Simulation summary

Within HSE06 hybrid DFT, MgAgInTe3 (Cm) (on the lattice of MgAgGaTe3) is found to have a lowest zone-centre optic mode frequency (negative when imaginary) of 24.42 1/cm.
Within r2SCAN meta-GGA, AlIn<sub>2</sub>As<sub>2</sub>Sb (#44) is found to have a lowest zone-centre optic mode frequency (negative when imaginary) of 48.88 1/cm, an average lattice thermal conductivity at room temperature of 15.81 W/m·K and an orientation-averaged phonon thermal conductivity at room temperature for isotopically pure material of 15.87 W/m·K.
Within GGA-PBEsol, CoCrGe (#194) is found to have a lowest zone-centre optic mode frequency (negative when imaginary) of 91.23 1/cm.
ZnLiHf (#187) was studied in GGA-PBEsol, where its lowest zone-centre optic mode frequency (negative when imaginary) equals 81.29 1/cm, its phonon-limited in-plane resistivity ρ<sub>ab</sub> at room temperature equals 160.7 uOhm cm, its c-axis electron-phonon resistivity at room temperature equals 25.02 uOhm cm, its EPC constant λ equals 1.101 and its electron MFP at room temperature equals 2.857 nm.